Compound  Space group  System  Method  Remark  Formation energy with Fermi level in mid gap [eV]
pyrite-type MgTe₂  -  As_Te center, under the most favorable growth conditions for the defect  r2SCAN+rVV10 with HSE06 band edges  -  0.79
ordered AgIn₀.₅Ga₀.₅S₂  I4̄, no. 82  V_S center, under the most favorable growth conditions for the defect  r2SCAN with HSE06 band edges  -  1.78
β-PbO  -  Sr_Pb center, under the most favorable growth conditions for the defect  r2SCAN+rVV10 with HSE06 band edges  -  0.48
VNbCu₆Te₈  P4̄2m, no. 111  v_V center, under the most favorable growth conditions for the defect  r2SCAN+rVV10 with HSE06 band edges  further charges may be stable  1.63
SnCdCu₂Se₂S₂  C2, no. 5  S_Se center, under the most favorable growth conditions for the defect  r2SCAN with HSE06 band edges  -  0.05
chalcopyrite Ga2AsP  I-42d  As on Ga's site, in the growth that favours it most  r2SCAN with HSE06 band edges  -  1.78
CdSe  P6₃mc, no. 186  Ni_Cd center, 2a site, fractional coordinates 0, 0, 0, growth limit where the defect forms most readily  r2SCAN+rVV10 with HSE06 band edges  -  0.63
Sr₃GeO₅  P4/ncc, no. 130  Geᵢ center, under the most favorable growth conditions for the defect  r2SCAN with HSE06 band edges  further charges may be stable  3.75
Pd₃Ta₂Se₈  Pbam, no. 55  V_Ta center, under the most favorable growth conditions for the defect  r2SCAN with HSE06 band edges  -  2.62
Al₄Y₂Sr₆O₁₅  C2, no. 5  La_Sr center, 2b (0 0.94 0.5), allowed μi giving the lowest defect E_form  r2SCAN with HSE06 band edges  further charges may be stable  -1.35
Sn₂CdBeAs₄  I4̄, no. 82  Cd_Sn center, 2b (0 0 0.5), allowed μi giving the lowest defect E_form  r2SCAN+rVV10 with HSE06 band edges  further charges may be stable  0.64
ZrP2O7  Pnnm  interstitial Li, in the growth that favours it most  r2SCAN with HSE06 band edges  further charges may be stable; The perfect crystal gains by a distortion that a defect or a carrier set off in another calculation, so it is probably unstable at 0 K, and these numbers are for the undistorted form  0.03